Simulation summary

## Co<sub>3</sub>MnF<sub>12</sub> (C2/c, #15)
DFT-HSE06 results
net moment per formula unit: 0.00 μB

## Ba<sub>5</sub>In<sub>3</sub>Ga<sub>2</sub>Bi (P-6m2, #187)
DFT-r2SCAN results
net moment per formula unit: 0.00 μB

## SnSi2O5 (Pnna)
DFT-HSE06 results
net moment per formula unit: 0.00 μB

## CoCu3 (I4/mmm)
DFT (LDA) results
remark: another spin order may be lower
net moment per formula unit: 1.34 μB

## Ni<sub>2</sub>Cu<sub>3</sub>Ag<sub>3</sub>Al<sub>2</sub> (Pm, #6)
r2SCAN+rVV10 results
remark: another spin order may be lower
net moment per formula unit: 0.94 μB

## SrCaZrVO6 (F-43m)
DFT-r2SCAN results
remark: another spin order may be lower
net moment per formula unit: 1.0 μB

## SrPdSi3 (I4mm)
r2SCANh results
net moment per formula unit: 0.00 μB

## zirconium tetrafluoride (ZrF<sub>4</sub>) (I4/mmm, #139)
PBE0 results
net moment per formula unit: 0.00 μB

## CaTi<sub>2</sub>O<sub>5</sub> (P1, #1)
DFT-HSE06 results
net moment per formula unit: 0.00 μB

## CsLiThTe3 (Cmcm)
DFT-r2SCAN results
net moment per formula unit: 0.00 μB

## Be<sub>2</sub>TeSe (I-42d, #122)
HSE06+D3 results
net moment per formula unit: 0.00 μB

## RuTaO<sub>4</sub> (P2/c, #13)
DFT-PBEsol results
remark: another spin order may be lower
net moment per formula unit: 0.96 μB